Computed values

DFT (r2SCAN) gives Ca3Mg4Pd4 (Immm) a nearest neighbours (Mg–Pd) of 2.68 Å and a nearest neighbours (Ca–Pd) of 3.04 Å.

r²SCAN+rVV10 gives IrTe2S6 (No. 12) a permittivity at 633 nm (ε1) of 13 and a permittivity at 633 nm (ε2) of 4.2.

DFT (r2SCAN) predicts that Tl3Zn2SnF9 (No. 164) has an energy above hull of 49 meV/atom, a cohesive energy of 3.62 eV/atom, a density of 7.21 g/cm³ and a formation energy with spin-orbit coupling of -2.220 eV/atom.

DFT (r2SCAN) gives HfPdCuSi2 (No. 119) an absorption of a small sphere in water (400 to 700 nm) of 14 μm²/μm³ and an absorption of a small sphere in water (700 to 1350 nm) of 7.0 μm²/μm³.

DFT (r2SCAN) predicts that a dilute O solute on B's site in CrB4 (Pnnm) (remark: with a chemical potential of -0.15 eV for the replaced atom) has a heat of solution from its element of 1.17 eV.

PET-OMat-S (machine-learned potential) gives Zr2MnIn (No. 123) (remark: without LO-TO splitting) a highest zone-center phonon frequency of 223 cm⁻¹.

DFT (r2SCAN) predicts that Mg2Pd5Ag2Au3 (No. 12) has a density of states within about 0.4 eV of the Fermi level of 0.344 states/eV per atom and an energy of mixing from Mg2Pd5Au5 and Mg2Pd5Ag5 in the C2/m structure of -16.55 meV/atom.

DFT (r2SCAN) gives Nb2CrFe (No. 225) a formation energy of 0.12 eV per atom.

r²SCAN+rVV10 predicts that orthorhombic perovskite CsPbCl3 (remark: without LO-TO splitting) has a highest zone-center phonon frequency of 251 cm⁻¹.

r²SCAN+U+rVV10 gives V3SeI3Br4 (No. 1) an electron mass within layers of 3.6 m_e, an electron density of states mass of 3.7 m_e, an effective density of conduction states at 300 K of 1.8e+20 per cm³, a distance to the next conduction band of its spin of 0.12 eV, a distance to the conduction bottom of the other spin of 1.36 eV and a hole mass of 1.6 m_e.

hybrid DFT (HSE06) gives red lead (Pb3O4) a theoretical band gap of 2.10 eV. When it is measured, the band gap is 2.14 eV (red lead).

r²SCAN+rVV10 predicts that the (0001) surface plane of Tl3SbS3 (No. 160) has a surface energy of 0.32 J/m².

r²SCAN+rVV10 predicts that a SrPd2(110)/TaC(100) junction has a work of separation of 2.29 J/m², a shortest distance across of 2.07 Å and a contact potential of 0.16 eV.

DFT (PBEsol) predicts that ZrNbGe2Sb2 (P4mm) (-3% biaxial strain in the (001) plane) has a density of states within about 0.2 eV of the Fermi level of 0.246 states/eV per atom, an energy relative to the unstrained cell of 28.03 meV/atom and a mean in-plane stress, positive in tension of -7.888 GPa.

DFT (r2SCAN) gives RbPaVO5 (No. 15) a magnetisation of 0.085 T.

hybrid DFT (HSE06) predicts that Ti4CO5 (No. 2) has a density of states within about 0.4 eV of the Fermi level of 0.261 states/eV per atom.

r²SCAN with the coupling to phonons predicts that In3SiO6 (No. 148) has a Sommerfeld coefficient γ in r2SCAN of 4.42 mJ/(mol K²).

r²SCAN + SOC predicts that C5H5NO2 (P212121) has a valence spin splitting of 0.00 meV and a conduction spin splitting of 0.00 meV.

DFT (r2SCAN) gives Cr2Ni3Rh4 (No. 12) a mean Bader basin volume (Cr) of 9.7 Å³, a mean Bader basin volume (Ni) of 11.2 Å³ and a mean Bader basin volume (Rh) of 15.2 Å³.

hybrid DFT (HSE06) gives Pb6SiO8 (No. 159) a theoretical band gap of 3.54 eV.

DFT (r2SCAN) gives Ca2CuGa3Ge4 (P-4m2) a mean Bader charge (Ca) of 1.43 e, a mean Bader charge (Cu) of -0.21 e, a mean Bader charge (Ga) of 0.00 e and a mean Bader charge (Ge) of -0.67 e.

r²SCAN+U predicts that AgBiCo2F8 (No. 65) has a bulk modulus of 80 GPa.

DFT (r2SCAN) gives ScPt5Si (No. 123) a superconducting temperature at other mu star (0.10) of 0.00 K and a superconducting temperature at other mu star (0.16) of 0.00 K.

r²SCAN with HSE06 band edges predicts that N on Se's site in ZnBeSe2 (I-42d) (in the growth that favours it most) has a formation energy with Fermi level in mid gap of 1.53 eV.

DFT (r2SCAN) gives LaRh(BO3)2 (No. 148) a rms displacement at 298 K (O, c) of 0.111 Å and a rms displacement at 298 K (O, perpendicular to c) of 0.087 Å.

r²SCAN+rVV10 and r²SCAN predicts that ZnGaAlTeSe3 (No. 1) (remark: signs depend on the cell's orientation) has a piezoelectric strain coefficient (d11) of -0.7 pC/N, a piezoelectric strain coefficient (d12) of -0.1 pC/N, a piezoelectric strain coefficient (d13) of 0.3 pC/N, a piezoelectric strain coefficient (d14) of 1.8 pC/N, a piezoelectric strain coefficient (d15) of 1.0 pC/N and a piezoelectric strain coefficient (d16) of -0.3 pC/N.

DFT (r2SCAN) gives ScZrPd3 (C2/m) a plasma frequency of 3.28 eV, a rms Fermi velocity of 3.79 ×10⁵ m/s, a resistivity times mean free path of 19.6 ×10⁻¹⁶ Ω m², a lowest plasma frequency of 2.92 eV, a highest plasma frequency of 3.75 eV and a resistivity times mean free path along best axis of 17.0 ×10⁻¹⁶ Ω m².

DFT (r2SCAN) gives Mo2SbSe2 (No. 11) an elastic constant (C11) of 157 GPa, an elastic constant (C12) of 52.5 GPa, an elastic constant (C13) of 50.6 GPa, an elastic constant (C22) of 175 GPa, an elastic constant (C23) of 55.2 GPa and an elastic constant (C33) of 129 GPa.

r²SCAN+rVV10 with HSE06 band edges predicts that the Ar(110)/CuBS2(101) heterojunction has a valence offset (film less substrate) of -5.64 eV and a conduction offset (film less substrate) of 2.03 eV.

DFT (r2SCAN) gives Y2Ir3PdGa4 (No. 115) a theoretical band gap with spin-orbit coupling of 0.00 eV.

DFT (r2SCAN) gives GaTi3N2 (No. 194) a formation energy of -1.52 eV per atom.

G0W0 with spin-orbit coupling predicts that Bi2OF4 (No. 15) has a theoretical band gap of 5.74 eV.